compound & symmetry & method & result \\
\hline
InBP$_{2}$ & No. 115 & PBEsol+D3(BJ) & conventional cell volume 68.23 Å³; number of atoms in the cell 4 \\
Mg$_{2}$Sc$_{2}$Au$_{4}$B & No. 139 & PET-OMat-S (machine-learned potential) & conventional cell volume (18 atoms) 325.1 Å³; volume per atom 18.06 Å³ \\
SrIr$_{2}$B$_{2}$ & No. 70 & DFT-r2SCAN & conventional cell volume (Z = 8) 611.6 Å³; volume per atom 15.29 Å³ \\
Mg2Cd3ZnSe6 & P2/m & SevenNet-0 (machine-learned potential) & conventional cell volume 276.8 Å³; number of atoms in the cell 12 \\
BaCaO2 & Pnma & MACE-MPA-0 (machine-learned potential) & conventional cell volume 293.2 Å³; number of formula units Z 4; volume per atom 18.33 Å³ \\
cupric sulfide (CuS) & No. 160 & DFT-PBEsol & conventional cell volume (hexagonal axes) 303.7 Å³; number of formula units Z 9; volume per atom 16.87 Å³ \\
LiLuCu$_{2}$As$_{2}$ & No. 164 & DFT-r2SCAN & conventional cell volume 95.58 Å³; number of atoms in the cell 6; volume per atom 15.93 Å³ \\
C$_{12}$H$_{2}$AgBr$_{2}$N$_{4}$ & No. 2 & r2SCAN+rVV10 & conventional cell volume (42 atoms) 557.3 Å³ \\